Cu2InGaSe4 (I-42m), electrons / r2SCAN + spin-orbit coupling (remark: The undoped crystal's own electrons and holes change the coefficient by 10 μV/K or more up to 10¹⁸ per cm³ at 600 K and up to 10¹⁹ at 900 K, and the second set's often at heavier doping and lower temperature too. Those values hang on the gap, and on giving electrons and holes the same relaxation time. r2SCAN usually makes a gap too narrow. HSE06 gives these bands a gap of 0.78 eV) / 900 K Seebeck coefficient when doped to 1e+18 carriers per cubic centimeter: -78 μV/K / 900 K Seebeck coefficient when doped to 1e+19 carriers per cubic centimeter: -109 μV/K / 900 K Seebeck coefficient when doped to 1e+20 carriers per cubic centimeter: -111 μV/K